Compound & Symmetry & Functional & Elastic stiffness C11 [GPa] & Elastic stiffness C12 [GPa] & Elastic stiffness C13 [GPa] & Elastic stiffness C22 [GPa] & Elastic stiffness C23 [GPa] & Elastic stiffness C33 [GPa] \\
\hline
CuHfS₃Tl & #63 & r2SCAN & 124 & 23.4 & 19.9 & 57.9 & 22.7 & 151 \\